Simulation summary

NdIr3B2 [P6/mmm] was studied in r²SCAN, where its neodymium 5d density of states at the Fermi energy per eV per neodymium atom equals 0.47, its iridium 5d density of states at the Fermi energy per eV per iridium atom equals 0.38 and its boron 2p density of states at the Fermi energy per eV per boron atom equals 0.14.

CsLaMo2O8 [P-3m1] was studied in r²SCAN, where its energy above the convex hull equals 45 meV atom⁻¹, its cohesive energy Ec equals 5.81 eV per atom and its crystallographic density Dx equals 3.59 g/cm³.